Compound, Space group, Functional, ε_1 at 633 nm, Imaginary dielectric function ε_2(633 nm)
iridium niobium sulfide IrNb4S8, No. 194, DFT (r2SCAN), 12, 8.9
Sr3MgIn2 intermetallic, No. 123, DFT (r2SCAN), -8.0, 12
V4CoRu5 intermetallic, No. 123, DFT (r2SCAN), 12, 39
La3Pd2Cu intermetallic, No. 123, DFT (r2SCAN), 3.5, 16
LaAgZnIn intermetallic, No. 216, DFT (r2SCAN), -12, 18
Ti4CuZn3 intermetallic, No. 123, DFT (r2SCAN), 0.88, 17
Ca3Zn11 intermetallic, No. 71, DFT (r2SCAN), -15, 18
cesium iridium arsenide CsIr2As2, No. 139, DFT (r2SCAN), 9.6, 7.0
BaSr2Zn3, P4/mmm, DFT (r2SCAN), -7.0, 11
Li2YIn intermetallic, No. 225, DFT (r2SCAN), 8.2, 14
barium manganese scandium oxide Ba2MnScO6, No. 225, r2SCAN+U, 4.5, 0.24
lithium barium protactinium oxide Li2Ba3PaO6, No. 164, DFT (r2SCAN), 3.2, 0.18
Ca3Pt2Ag intermetallic, No. 123, DFT (r2SCAN), -16, 12
Tm6Zn23 intermetallic, No. 225, DFT (r2SCAN), -5.3, 25
Mg8In intermetallic, No. 139, DFT (r2SCAN), -33, 13
SrPtAsO6, No. 149, DFT (r2SCAN), 3.1, 1.3
Ba2Sn2Sb2As, No. 12, r2SCAN+rVV10, 8.6, 11
Pd12Cu3In intermetallic, No. 123, DFT (r2SCAN), -12, 18
Ti2BiN, P63/mmc, DFT (r2SCAN), -4.5, 18
Li2Ga intermetallic, No. 63, DFT (r2SCAN), 7.9, 11
Sr2InSn2, P4/mnc, DFT (r2SCAN), -2.7, 18
Y8SiTe4S3, No. 166, r2SCAN+rVV10, 0.19, 11
LaIrAl intermetallic, No. 62, DFT (r2SCAN), 7.5, 19
Ni3Pd3Ge2Si, No. 189, DFT (r2SCAN), -0.46, 19
palladium gold antimonide Pd4Au3Sb2, No. 12, DFT (r2SCAN), -6.2, 17
NiPt4Au intermetallic, No. 123, DFT (r2SCAN), -17, 20
NiAl3, Pnma, DFT (r2SCAN), -5.8, 28
Mg2Pt3Al9 intermetallic, No. 63, DFT (r2SCAN), 3.9, 32
CaPd2Zn3 intermetallic, No. 63, DFT (r2SCAN), -7.4, 12
Ca4MgAg3 intermetallic, No. 123, DFT (r2SCAN), -6.8, 7.0
barium rhodium platinum boride Ba3RhPt6B2, No. 166, DFT (r2SCAN), -0.10, 16
Pt9InSn2, P4/mmm, DFT (r2SCAN), 6.8, 46